Calculated properties

At the r2SCAN+rVV10 level, AgMnCl3 [R32] shows a density ρ of 4.03 g/cm^3, an energy relative to competing phases of 22 meV atom⁻¹ and an E_coh per atom of 3.36 eV/atom.